Calculated properties

[DFT-HSE06] Zn2Sn3SeTe4 (R3m) (remark: doubtful: it includes the strain energy of another functional's geometry): formation energy per atom = -0.28 eV per atom